DFT results

Crystal & Symmetry & Theory & Result \\
\hline
CrV5 & Cmmm & MACE-MPA-0 (machine-learned potential) & unit cell volume 155.1 Å³; number of atoms in the cell 12 \\
La2O2Te & I4/mmm & LAK & unit cell volume (10 atoms) 233.5 Å³ \\